First-principles data

RbNdSeS (R3m)
functional: r2SCAN+rVV10
remark: 4f levels left out
energy above hull: 4 meV/atom
density: 4.63 g/cm³